| Compound | Space group | Functional | Result |
|---|---|---|---|
| C₁₄H₁₂CuN₄O₄ | C2/c | r2SCAN+rVV10 | cell volume V (140 atoms) 1362 Å³ |
| N₂VW | C2/c | PET-OMat-S (machine-learned potential) | unit cell volume (Z = 8) 304.9 Å³; volume per atom 9.528 Å³ |
| La₂NiPdSb₂ | P-6m2 | DFT-r2SCAN | cell volume V (6 atoms) 148.6 Å³ |
| B₂Ge₂H₁₂N₂ | P2₁/c | rVV10 | unit cell volume (36 atoms) 345.7 Å³ |
| ordered Sc₀.₂₅Ga₀.₂₅Al₀.₅N | P2/m | PET-OMAD-S (machine-learned potential) | unit-cell volume (8 atoms) 74.51 Å³; volume per atom 9.313 Å³ |
| BaYCrNiO5 | P4mm | DFT-r2SCAN | conventional cell volume 113.7 Å³; number of formula units Z 1 |
| SnTaTe₂ | P-6m2 | r2SCAN+rVV10 | cell volume V 112.2 Å³; number of atoms in the cell 4 |
| Mo₂Nb₂Se₅Te₃ | P3m1 | PBE+D3(BJ) | cell volume V 264.7 Å³; number of formula units Z 1; volume per atom 22.06 Å³ |
| 15R-silicon carbide | R3m | DFT-PBE | unit cell volume (hexagonal axes, 30 atoms) 315.0 Å³ |
| Cu₂O₆RuZr | P1 | DFT-r2SCAN | volume of the conventional unit cell 113.2 Å³; number of atoms in the cell 10 |
| TaWBC | Cmcm | DFT-PBEsol | volume of the unit cell (16 atoms) 169.9 Å³ |
| beta-quartz germanium dioxide | - | DFT-PBE | volume of the conventional unit cell 151.5 Å³; number of formula units Z 3 |
| AgBa₂CuLa₂O₈ | Amm2 | DFT-r2SCAN | volume of the conventional unit cell (Z = 2) 414.1 Å³ |
| Ba2TeSe | R-3m | r2SCAN+rVV10 | volume of the conventional unit cell (hexagonal axes) 473.8 Å³; number of formula units Z 3 |
| In3Al3P2Sb4 | P3m1 | MACE-MPA-0 (machine-learned potential) | cell volume V (12 atoms) 356.1 Å³ |
| CsLaO₂ | P6₃/mmc | SCAN+rVV10 | volume of the unit cell (8 atoms) 166.1 Å³ |